Calculated properties

Q: What does r²SCAN+rVV10 give for Cd₄TeSe₂S (I4̄2m, tetragonal)?
A: The frequency of the highest optical mode at q = 0 neglecting LO–TO splitting is 270 cm⁻¹, the strongest IR peak intensity normalized to the sum of all IR intensities is 27 %, the integrated molar absorption coefficient of the strongest IR line is 417 km/mol per formula unit and the total integrated infrared absorption intensity per unit volume is 6.79 km/mol per Å³.

Q: What does r2SCAN give for Mg2SiO4 (Fd-3m) (temperature: 300)?
A: The c-axis lattice thermal conductivity at 300 K from the Boltzmann transport equation with r2SCAN is 33.34 W/(m K) and the r2SCAN gain in phonon thermal conductivity at 300 K with all elements monoisotopic is 3.8 %.
When Mg2SiO4 (forsterite, Pnma) is measured, the thermal conductivity is 3.3 W/(m K) (ceramic).

Task: estimate the r2SCAN result for Pd₁₅CuBi₄ (P4/mmm, tetragonal).
Answer: calculated SOC-corrected band gap 0.00 eV

Task: estimate the r2SCAN result for PdAg₄Zn₅ (P4/mmm, tetragonal).
Answer: compression modulus 115 GPa

Q: What does r2SCAN give for YPuAs2 (R-3m)?
A: The resistivity–mean free path product along the worst axis is 121 ×10⁻¹⁶ Ω m².

Q: What does r2SCAN give for Ba4AgGe (C2/c)?
A: The formation energy from the elements is -0.34 eV per atom.

Q: What does r2SCAN give for Cu₆InSn (P6̄m2, hexagonal) (at the lattice parameters of Ag₆InSn)?
A: The average distance from each atom to its closest neighbor is 2.661 angstrom and the mean distance d_avg of the 12 nearest atoms from the Cu site is 2.955 angstrom.

Task: estimate the r2SCAN result for AlPO₄ (I4̄, tetragonal).
Answer: V_zz at the Al nucleus 0.021 ×10²¹ V/m², η_Q(Al) 0.00, abs(C_Q) for Al 0.074 MHz, highest nuclear quadrupole resonance frequency of aluminum 0.022 MHz, V_zz at the P nucleus -0.198 ×10²¹ V/m² and η_Q(P) 0.00

Task: estimate the a dielectric-dependent hybrid + SOC result for the SrHfO₃/BaSnO₃ heterojunction, pseudomorphic on PbHfO₃(001).
Answer: hole barrier from SrHfO₃ into BaSnO₃ 0.038 eV, calculated energy gap of SrHfO₃ 6.426 eV and calculated energy gap of BaSnO₃ 3.130 eV

Task: estimate the HSE06 result for Mg₄IrPdIn₂ (P6̄m2, hexagonal).
Answer: density of states within about 0.4 eV of the Fermi energy 0.387 states/eV per atom

Q: What does optB88-vdW give for BaMgF4 (Cmc21)?
A: The formation energy from the elements is -3.97 eV per atom.

Task: estimate the HSE06 result for SrHfAs2 (R-3m).
Answer: calculated E_gap 0.00 eV

Task: estimate the r2SCAN result for Y₄AuZn₃ (P4/mmm, tetragonal).
Answer: shear modulus 37.8 GPa, Young's modulus of elasticity 96.3 GPa, Poisson's ratio 0.27, mass per unit volume 6.84 g/cm3, modulus of hydrostatic compression 71.1 GPa and universal anisotropy index A^U 0.34

Task: estimate the r²SCAN+rVV10 result for La₃YAs₄ (Cmmm, orthorhombic).
Answer: calculated E_gap 0.00 eV

Task: estimate the r2SCAN result for a (112) slab of Cu₂InBS₄ (I4̄, tetragonal) (remark: may be polar).
Answer: surface energy 0.59 J m-2

Task: estimate the r²SCAN+rVV10 result for Rb₃CrPu₂Se₆ (C2/m, monoclinic).
Answer: effective mass of holes in the b direction 0.38 m0, hole effective mass at 4° from the a axis 0.82 m0 and m* of holes at 4° from the normal to (001) 14 m0

Task: estimate the r2SCAN result for La3IrAg (Pnma).
Answer: V_zz at the Ag nucleus 4.70 ×10²¹ V/m² and η_Q(Ag) 0.20

Task: estimate the r²SCAN shifted to the HSE06 gap result for Na₃InAs₂ (P2₁/c, monoclinic).
Answer: calculated optical absorption onset relative to E_g 0.14 eV, energy at which direct absorption first reaches 10 per micrometre 1.88 eV, direct-transition absorption coefficient α(589 nm) 16 per μm and η_max of an ideal 0.5 μm thick solar cell (direct transitions only) 24.7 %

Task: estimate the r2SCAN result for BaPd₂InSi (P4/nmm, tetragonal).
Answer: density of states at the Fermi level 0.66 per eV per atom

Q: What does r2SCAN give for CaThMn₄Ge₄ (Cmmm, orthorhombic)?
A: The formation energy from the elements is -0.54 eV per atom.

Q: What does r²SCAN+rVV10 give for IrPbTe4 (P2/m)?
A: The density of states within about 0.2 eV of the Fermi energy is 0.418 states/eV per atom, the Hill shear modulus is 29.23 GPa, the Young's modulus (Voigt–Reuss–Hill average) is 75.06 GPa, the ν (Hill average) is 0.284, the longitudinal sound velocity v_l (polycrystalline) is 3.269 km/s and the isotropic aggregate V_S is 1.796 km/s.

Task: estimate the r2SCAN result for melt-quenched amorphous Fe₇₈P₂₂ (remark: a learned potential made the glass).
Answer: mass density ρ_m 7.092 g/cm3, ⟨CN⟩ 12.24, mean bond length 2.563 angstrom and formation energy per atom -0.128 eV per atom

Task: estimate the r²SCAN+U result for Sr₃Fe₃SbSi₂O₁₄ (P321, trigonal).
Answer: mean atomic volume 13.5 A^3/atom

Task: estimate the r2SCAN result for Fe2CoAl (F-43m).
Answer: unscreened plasma energy of the conduction electrons 6.35 eV, ħω of the lowest plasmon 17.06 eV, plasmonic FOM (−Re ε/Im ε) at 633 nm 0.14, solar absorptance of an opaque sample 38 %, T_vis of a 10 nm film 21 % and absorptive part ε_2 of the interband dielectric function averaged from 800 to 2500 nm 11

Q: What does HSE06 give for Hf_Nb in glassy Nb₀.₂₈₅₇O₀.₇₁₄₃ (⟨…⟩ over sites) (remark: this method failed its lab check; a learned potential made the glass)?
A: The (-/0) acceptor level above the valence band is 1.06 eV and the (-/0) acceptor level below the conduction band is 3.25 eV.

Q: What does PBEsol give for Sr₂AuAl₇ (P4̄m2, tetragonal)?
A: The compression modulus is 63 GPa.

Q: What does r2SCAN give for a chemically disordered alloy of CuAlₓSc₁₋ₓO₂ (x = 0.633) (P6₃/mmc, hexagonal)?
A: The mean atomic volume is 10.9 A^3/atom.

Task: estimate the r2SCAN result for La₂Rh₄GeAs₃ (P4̄m2, tetragonal).
Answer: saturation magnetisation μ_0M_s 0.043 T and spin polarization at the Fermi level 22 %

Q: What does r²SCAN + SOC give for hexagonal La₂O₃?
A: The r2SCAN+SOC band gap is 4.21 eV.
As measured, it has a band gap of 6.0 eV (indirect, approximate).

Q: What does r²SCAN, from the optical spectrum give for PrNi (Cmcm, orthorhombic)?
A: The ħω_p (Drude) is 4.40 eV.

Task: estimate the r²SCAN+U and HSE06 result for SrLaMnNbO₆ (Pc, monoclinic).
Answer: low-frequency dielectric constant 30.9

Task: estimate the r2SCAN result for MoSi (P2₁3, cubic).
Answer: density of states at the Fermi level 0.61 per eV per atom